DFT results

DFT-LDA predicts that Ge has a cell volume of 174.8 Å³ and a number of atoms in the cell of 8. PET-OMat-S (machine-learned potential) gives HfTaGa (Ima2) a cell volume of 220.0 Å³ and a number of formula units Z of 4. PET-OMAD-S (machine-learned potential) gives GeSi7 (R3, #146) a cell volume (hexagonal axes) of 438.3 Å³ and a number of formula units Z of 3. PET-OMat-S (machine-learned potential) gives LaNbCoAu (Amm2, #38) a cell volume of 169.9 Å³ and a number of formula units Z of 2.